1. orthorhombic LaCo (Cmcm): r2SCAN conventional cell volume 183.4 Å³, number of formula units Z 4
2. monoclinic Sm2RuGe2 (C2/m): r2SCAN unit-cell volume 432.8 Å³, number of atoms in the cell 20, volume per atom 21.64 Å³
3. Mn2GaSi (Immm): MACE-MPA-0 (machine-learned potential) unit cell volume 102.0 Å³, number of formula units Z 2
4. tetragonal CdAs2 (cadmium diarsenide) (I4122): PBE unit cell volume 319.3 Å³, number of atoms in the cell 12
5. CaCrF6 (R-3): r2SCAN volume of the unit cell (hexagonal axes) 343.2 Å³, number of atoms in the cell 24
6. monoclinic CaMgO4 (P21/c): PBE unit cell volume 139.0 Å³, number of atoms in the cell 12
7. orthorhombic Y2ZnIn3 (Fmmm): r2SCAN cell volume V (48 atoms) 1145 Å³
8. monoclinic Er4Ni2InGe4 (C2/m): r2SCAN volume of the unit cell 422.0 Å³, number of atoms in the cell 22, volume per atom 19.18 Å³
9. cubic V6Ni16GeSi6 (Fm-3m): PBE volume of the unit cell 1361 Å³, number of formula units Z 4
10. monoclinic TaNbO5 (Cm): MACE-MPA-0+D3(BJ) (machine-learned potential) unit cell volume (Z = 2) 199.8 Å³, volume per atom 14.27 Å³
11. rhombohedral HfZr3WC5 (R3m): PBEsol cell volume V (hexagonal axes, 30 atoms) 361.3 Å³
12. orthorhombic ordered K0.2Na0.8Br (Immm): AM05 cell volume 584.9 Å³, number of atoms in the cell 20